orthorhombic MgZr<sub>2</sub>O<sub>5</sub> (No. 63) | r²SCAN, quasi-harmonic to first order | axial thermal expansivity (1/c)(dc/dT) at 300 K from the r2SCAN meta-GGA 8.5 10⁻⁶/K